Pd2AuTl3 [Cmmm] by r2SCAN+rVV10 → magnetic moment 0.00 μB/formula unit
Pt4Fe4Ga [No. 139] by HSEsol (remark: another spin order may be lower) → net magnetic moment per formula unit 13.81 μB